Calculated properties

Within r²SCAN+rVV10, orthorhombic ZrPtGe(001)/hexagonal Hf5Al3N(0001) is found to have a work of separation of 4.45 J/m², a shortest distance across of 2.07 Å and a contact potential of 1.54 eV.